Calculated properties

formula  symmetry  case  method  result
ErNi2P2  No. 139  -  DFT-r2SCAN  Im ε_inter at ħω = 3 eV 12; Im ε_inter at ħω = 5 eV 7.8
HfTaCAs  P63mc  -  DFT-r2SCAN  magnitude of CQ(Ta) 428 MHz; highest Ta NQR frequency 91.7 MHz; EFG Vzz (C) 0.08 ×10²¹ V/m²; EFG asymmetry (C) 0.00; EFG Vzz (As) -2.27 ×10²¹ V/m²; EFG asymmetry (As) 0.00
carbonyl sulfide  No. 160  -  r2SCAN+rVV10 and r2SCAN  longitudinal e_max 0.27 C/m²; longitudinal d_max 8.0 pC/N; maximum shear piezoelectric charge constant 7.7 pC/N; absolute hydrostatic piezoelectric constant dh 9.9 pC/N; effective g33 along the optimum direction 232 mV m/N; maximum piezoelectric coupling k² for the thickness mode 6.2 %
LaYBC2  No. 107  -  DFT-PBEsol  formation energy from the elements -0.4 eV per atom
Hf5Rh6Au  No. 71  -  DFT-r2SCAN  lightness (L*) 71; CIELAB red-green coordinate a* 3; CIELAB b* (+ yellow, − blue) 0.00; C* 3
Pt3Pd5  No. 166  -  DFT-HSE06  volume 15 Å3/atom
scandium pyrogermanate  No. 92  -  DFT-r2SCAN  net magnetization 0.0 μB/atom
SrZn2F6  No. 162  +2% [1-100] uniaxial strain  MN15-L  calculated lowest direct band-gap energy E_dir 4.780 eV
KI2  R-3m  -  optPBE-vdW  calculated band-gap energy 1.3 eV
CsAcTe2  P63/mmc  neutral Te vacancy  r2SCAN+rVV10  vacancy-induced change in total magnetic moment 0.00 μB
Ag2CdSnTe4  No. 121  -  a learned potential, harmonic, on a structure that the potential relaxed and DFT didn't  lowest Γ-point optical phonon frequency from a machine-learned potential (negative if imaginary) 24 cm-1; maximum phonon frequency at Γ from a machine-learned interatomic potential (no NAC) 193 cm-1; phonon ω_min over cell-doubling q (ML potential, < 0 if imaginary) 16 cm-1; frequency of the most unstable phonon mode with a machine-learned interatomic potential (negative, or 0 if all modes are stable) 0 cm-1; phonon ω_max (MLIP) 200 cm-1; average phonon frequency from a machine-learning interatomic potential 104 cm-1
Li2BaFeAlAs3  No. 59  -  DFT-r2SCAN  volume 20 Å3/atom